## BiSe2 in No. 12, +1.5% biaxial strain in the (001) plane, other dimensions held
HSE06+D3(BJ) results
theoretical E_gap: 1.3 eV

## K3NpO4(O2) in P21/c
DFT-r2SCAN results
B0: 41 GPa

## ZnCuTiSc in No. 216
DFT-r2SCAN results
Im ε_inter at ħω = 3 eV: 11
Im ε_inter at ħω = 5 eV: 6.4

## Pm-3n Nb3Te(100) on P6/mmm NbAu2(11-20)
r2SCAN+rVV10 results
work per unit area to separate the interface into two free surfaces: 3.49 J/m²
minimum atom–atom distance between film and substrate: 2.52 Å
work function difference (Nb3Te minus NbAu2): -1.43 eV

## HgAg2SiSe2S2 in No. 5
DFT-r2SCAN results
V/N: 24 Å3/atom

## Tl2Se2O5 in P1
DFT-r2SCAN results
formation energy relative to the convex hull: 0.0 meV per atom
E_coh per atom: 3.47 eV per atom
mass density: 5.85 g/cm3
SOC-corrected formation energy: -0.825 eV per atom

## PrNaTe2 in No. 227, Te monovacancy
r2SCAN+rVV10 with HSE06 band edges results
remark: further charges may be stable
emission FWHM at room temperature for hole capture in charge state +1: 0.37 eV

## InTlFr2F6 in No. 225, neutral Tl monovacancy, Tl-rich
DFT-r2SCAN results
E_f (unrelaxed): 3.46 eV
change in total magnetization: 1 μB

## Ga2Ti3N2 in No. 194, (10-12) surface
DFT-r2SCAN results
surface energy: 1.6 J/m²

## Bi2In2Cs2O in No. 12
r2SCAN shifted to the HSE06 gap + SOC results
theoretical offset of the absorption onset above the band gap: 0.00 eV
photon energy hν at the 10 per micron onset of direct absorption: 1.63 eV
direct-transition absorption coefficient α(589 nm): 38 per μm
photovoltaic efficiency limit of a 0.5 μm film from direct optical transitions: 10.3 %

## RuFe3Ta4 in No. 123
DFT-r2SCAN results
net spin moment: 0.5 Bohr magnetons per atom

## CaCu2Ga in R-3m, on the lattice of CaCu2Al
DFT-HSE06 results
theoretical E_gap: 0.0 eV